Calculated properties

We ran PET-OMat-S (machine-learned potential) on cubic SnSi2 (space group Fm-3m) and found that its conventional cell volume (Z = 4) is 286.7 Å³.
We ran r2SCAN+rVV10 on LaPbAlNbO6 (space group P42/mmc) and found that its conventional cell volume (20 atoms) is 241.0 Å³ and its volume per atom is 12.05 Å³.